Calculated properties

Formula; Space group; Functional; Remark; Net moment per formula unit [μB]
Cs3PaNp2S6; C2/m, No. 12; r2SCAN+rVV10; -; 0.00
cubic antiperovskite Mg3SbN; -; r²SCAN; -; 0.00
HfZn; Pm-3m; r²SCAN; -; 0.00
monoclinic InTaO4; -; B3LYP; -; 0.00
Hg3Te2Br2; I2_13, No. 199; r2SCAN+rVV10; -; 0.00
CrPd4Au; Pmmm, No. 47; HSE06; other calculations of this phase find no net moment; 4.05
InPSe2S2; C2/m, No. 12; r2SCAN+rVV10; -; 0.00
Fe3InSn2; P6/mmm; r²SCAN; -; 0.00
YZn10Al2; Fmmm, No. 69; r²SCAN; -; 0.00
Cu4Re3O13; P-42m, No. 111; r²SCAN; -; 1.0
Ba2Mn3CoAs4; P4_2/nnm, No. 134; r²SCAN; -; 0.00
LiBiO3; Pnna, No. 52; HSE06; -; 0.00
wurtzite-stannite Cu2ZnGeS4; Pmn21; r²SCAN; -; 0.00
Ba3Bi2CrO3; P-6m2, No. 187; r²SCAN; -; 0.00
CaBi3O6; R-3, No. 148; r²SCAN; -; 0.00
L10 NiFe; P4/mmm; PBEsol; -; 3.17